Sc2AlMoO6 [R3] was studied in r²SCAN+U, where its electrons per atom (filled shells, O 2p) equals 5.0 and its band centre from the valence band top (filled shells, O 2p) equals -3.62 eV. Within r2SCAN meta-GGA, intermetallic CrPd4Au [C2/m] is found to have a resistivity times mean free path along worst axis of 16.4 ×10⁻¹⁶ Ω m². AcFe3(BO3)4 [R32] was studied in r²SCAN+U, where its formation energy equals -2.5 eV per atom. NiTi4S8 (nickel titanium sulfide) [C2/m] was studied in r2SCAN meta-GGA, where its mean on site force constant (Ni) equals 68 N/m, its mean on site force constant (Ti) equals 136 N/m and its mean on site force constant (S) equals 144 N/m. Within r²SCAN + SOC, C6H9N3S3 [P63/m] is found to have a r2SCAN gap with the coupling of 3.22 eV. Within r²SCAN+rVV10, BaCaHgP2 (barium calcium mercury phosphide) [Cmc21] is found to have an energy above hull of 0.0 meV/atom, a cohesive energy of 3.51 eV/atom, a density of 5.61 g/cm³ and a formation energy with spin-orbit coupling of -1.070 eV/atom. Within HSE06 + SOC, Cd4ZnTe5 (cadmium zinc telluride) [R3m] is found to have a undoped Seebeck coefficient (a, 900 K) of -468 μV/K. gamma''-NbNi3 [I4/mmm] was studied in r2SCAN meta-GGA, where its mean phonon frequency (Nb) equals 184 cm-1 and its mean phonon frequency (Ni) equals 194 cm-1. A S_{F} center in orthorhombic barium fluoride [Pnma] (4c site (0.47, 0.25, 0.83)) was studied in HSE06 hybrid DFT (remark: further charges may be stable), where its transition level above valence band (0/-1) equals 4.32 eV and its transition level below conduction band (0/-1) equals 4.80 eV. Within r2SCAN meta-GGA, Rb4SbAsSn2H2 [Pm] is found to have a volume of 34 Å³ per atom. Within r2SCAN meta-GGA, NiPdGe (nickel palladium germanide) [P4/nmm] is found to have a formation energy of -0.4 eV per atom. Within r²SCAN + SOC, p-type conduction in AlZnAsSe [R3m] is found to have a highest power factor over relaxation time (with a coefficient of at least 100 microvolt per K, 300 K) of 6.9 ×10¹⁰ W/(m K² s) and a highest power factor over relaxation time (with a coefficient of at least 100 microvolt per K, 600 K) of 28 ×10¹⁰ W/(m K² s). GaUI6 (gallium uranium iodide) [C2/m] was studied in r²SCAN+rVV10 shifted to the HSE06 gap, where its refractive index at 589 nm (along b) equals 2.38, its refractive index at 589 nm (at 15° from c) equals 2.56 and its refractive index at 589 nm (at 32° from a) equals 2.56. intermetallic Ti2NiPt [P4/mmm] was studied in r2SCAN meta-GGA, where its states at Fermi level with spin-orbit coupling equals 0.75 per eV per atom and its cohesive energy with spin-orbit coupling equals 5.42 eV/atom. Within r2SCAN meta-GGA, intermetallic La2RhAuZn [P21/m] is found to have a permittivity at 633 nm (ε1) of -1.7 and a permittivity at 633 nm (ε2) of 15. Within r²SCAN+U+rVV10, layered double perovskite CuCs4Sb2Cl12 is found to have a mean Bader charge (Cs) of 0.88 e, a mean Bader charge (Cu) of 0.92 e, a mean Bader charge (Sb) of 1.71 e and a mean Bader charge (Cl) of -0.65 e.